First-principles data

We ran r2SCAN+rVV10 on CsFeS2 (Immm) and found that its vibrational entropy (50 K) is 28.4 J/(mol K), its vibrational entropy (100 K) is 62.8 J/(mol K), its vibrational entropy (200 K) is 113.6 J/(mol K), its vibrational entropy (298 K) is 148.4 J/(mol K), its vibrational entropy (600 K) is 215.2 J/(mol K) and its vibrational entropy (1000 K) is 265.2 J/(mol K).
We ran r2SCAN+U on perovskite CaCrO3 and found that its vibrational entropy (50 K) is 2.5 J/(mol K), its vibrational entropy (100 K) is 15.5 J/(mol K), its vibrational entropy (200 K) is 52.5 J/(mol K), its vibrational entropy (298 K) is 86.5 J/(mol K), its vibrational entropy (600 K) is 161.5 J/(mol K) and its vibrational entropy (1000 K) is 222.5 J/(mol K).
We ran DFT-r2SCAN on ZnS (P3m1) and found that its vibrational entropy (50 K) is 5.8 J/(mol K), its vibrational entropy (100 K) is 18.2 J/(mol K), its vibrational entropy (200 K) is 41.4 J/(mol K), its vibrational entropy (298 K) is 58.4 J/(mol K), its vibrational entropy (600 K) is 91.4 J/(mol K) and its vibrational entropy (1000 K) is 116.4 J/(mol K). In experiments on ZnS (phase not stated), the standard entropy is 57.74 J/(mol K) (298 K).
We ran DFT-r2SCAN on Ca2Sn (Pnma) and found that its vibrational entropy (50 K) is 16.2 J/(mol K), its vibrational entropy (100 K) is 46.5 J/(mol K), its vibrational entropy (200 K) is 90.3 J/(mol K), its vibrational entropy (298 K) is 118.8 J/(mol K), its vibrational entropy (600 K) is 170.1 J/(mol K) and its vibrational entropy (1000 K) is 207.9 J/(mol K).
When 1T-Ta2CS2 (P-3m1) is calculated with r2SCAN+rVV10, the vibrational entropy (50 K) is 9.0 J/(mol K), the vibrational entropy (100 K) is 32.5 J/(mol K), the vibrational entropy (200 K) is 80.0 J/(mol K), the vibrational entropy (298 K) is 117.5 J/(mol K), the vibrational entropy (600 K) is 195.5 J/(mol K) and the vibrational entropy (1000 K) is 257.0 J/(mol K).
When V2CAs MAX phase is calculated with DFT-r2SCAN, the vibrational entropy (50 K) is 2.4 J/(mol K), the vibrational entropy (100 K) is 15.6 J/(mol K), the vibrational entropy (200 K) is 50.4 J/(mol K), the vibrational entropy (298 K) is 79.6 J/(mol K), the vibrational entropy (600 K) is 141.2 J/(mol K) and the vibrational entropy (1000 K) is 190.4 J/(mol K).
When SnSe2 (Fd-3m) is calculated with r2SCAN+rVV10, the vibrational entropy (50 K) is 15.3 J/(mol K), the vibrational entropy (100 K) is 43.8 J/(mol K), the vibrational entropy (200 K) is 87.0 J/(mol K), the vibrational entropy (298 K) is 114.9 J/(mol K), the vibrational entropy (600 K) is 166.2 J/(mol K) and the vibrational entropy (1000 K) is 204.0 J/(mol K). In experiments on SnSe2 (P-3m1), the standard entropy is 118 J/(mol K) (298 K).
We ran DFT-r2SCAN on ZnO (R3m) and found that its vibrational entropy (50 K) is 3.6 J/(mol K), its vibrational entropy (100 K) is 12.4 J/(mol K), its vibrational entropy (200 K) is 29.6 J/(mol K), its vibrational entropy (298 K) is 44.2 J/(mol K), its vibrational entropy (600 K) is 74.8 J/(mol K) and its vibrational entropy (1000 K) is 99.4 J/(mol K). As measured, ZnO (wurtzite, P63mc) has a standard entropy of 43.9 J/(mol K).
We ran DFT-r2SCAN on Ca5Si2O8(SO4) (Pnma) and found that its vibrational entropy (50 K) is 22 J/(mol K), its vibrational entropy (100 K) is 90 J/(mol K), its vibrational entropy (200 K) is 236 J/(mol K), its vibrational entropy (298 K) is 362 J/(mol K), its vibrational entropy (600 K) is 642 J/(mol K) and its vibrational entropy (1000 K) is 878 J/(mol K).
We ran DFT-r2SCAN on LiAlCl4 (P21/c) and found that its vibrational entropy (50 K) is 31.2 J/(mol K), its vibrational entropy (100 K) is 78.6 J/(mol K), its vibrational entropy (200 K) is 150.6 J/(mol K), its vibrational entropy (298 K) is 201.6 J/(mol K), its vibrational entropy (600 K) is 300.0 J/(mol K) and its vibrational entropy (1000 K) is 375.0 J/(mol K).
We ran DFT-r2SCAN on cubic In2Ge2O7 and found that its vibrational entropy (50 K) is 14 J/(mol K), its vibrational entropy (100 K) is 51 J/(mol K), its vibrational entropy (200 K) is 132 J/(mol K), its vibrational entropy (298 K) is 204 J/(mol K), its vibrational entropy (600 K) is 364 J/(mol K) and its vibrational entropy (1000 K) is 497 J/(mol K).
We ran DFT-r2SCAN on ordered Hf0.5Ti0.5O2 (P-1) and found that its vibrational entropy (50 K) is 3.0 J/(mol K), its vibrational entropy (100 K) is 11.7 J/(mol K), its vibrational entropy (200 K) is 33.3 J/(mol K), its vibrational entropy (298 K) is 52.8 J/(mol K), its vibrational entropy (600 K) is 96.9 J/(mol K) and its vibrational entropy (1000 K) is 133.2 J/(mol K).
When Sc2Se3 (C2/c) is calculated with DFT-r2SCAN, the vibrational entropy (50 K) is 17.0 J/(mol K), the vibrational entropy (100 K) is 58.0 J/(mol K), the vibrational entropy (200 K) is 126.0 J/(mol K), the vibrational entropy (298 K) is 171.5 J/(mol K), the vibrational entropy (600 K) is 256.0 J/(mol K) and the vibrational entropy (1000 K) is 319.0 J/(mol K).
We ran DFT-r2SCAN on tetragonal perovskite TiSnO3 and found that its vibrational entropy (50 K) is 12.0 J/(mol K), its vibrational entropy (100 K) is 36.0 J/(mol K), its vibrational entropy (200 K) is 82.0 J/(mol K), its vibrational entropy (298 K) is 119.0 J/(mol K), its vibrational entropy (600 K) is 195.5 J/(mol K) and its vibrational entropy (1000 K) is 256.5 J/(mol K).
We ran r2SCAN+U on TiV2O4 (Fd-3m) and found that its vibrational entropy (50 K) is 3.5 J/(mol K), its vibrational entropy (100 K) is 21.0 J/(mol K), its vibrational entropy (200 K) is 70.7 J/(mol K), its vibrational entropy (298 K) is 118.3 J/(mol K), its vibrational entropy (600 K) is 222.6 J/(mol K) and its vibrational entropy (1000 K) is 307.3 J/(mol K).
We ran DFT-r2SCAN on Ca2MgS3 (P-3m1) and found that its vibrational entropy (50 K) is 7.2 J/(mol K), its vibrational entropy (100 K) is 39.6 J/(mol K), its vibrational entropy (200 K) is 111.0 J/(mol K), its vibrational entropy (298 K) is 163.2 J/(mol K), its vibrational entropy (600 K) is 262.8 J/(mol K) and its vibrational entropy (1000 K) is 338.4 J/(mol K).